DFT results

- Mn₂HfC₂ (space group No. 113): PET-OMat, harmonic, on a structure that the potential relaxed and DFT didn't lowest Γ-point optical phonon frequency from a machine-learned potential (negative if imaginary) 26 cm⁻¹, highest zone-centre mode wavenumber from an ML force field neglecting LO/TO splitting 757 cm⁻¹, lowest phonon frequency at cell-doubling wavevectors from a machine-learning potential (negative if imaginary) 11 cm⁻¹, wavenumber of the largest imaginary mode from a machine-learned force field (written as negative, 0 if absent) 0 cm⁻¹, phonon ω_max (MLIP) 758 cm⁻¹, ⟨ω_ph⟩ (ML potential) 342 cm⁻¹